Calculated properties

Crystal	Symmetry	Case	Functional	Remark	Energy of substitution [eV]
GaCuTi₄N₂	P6̄m2	Au_Cu, sublattice concentration 1/4	optB86b-vdW	doubtful: it includes the strain energy of another functional's geometry	-1.06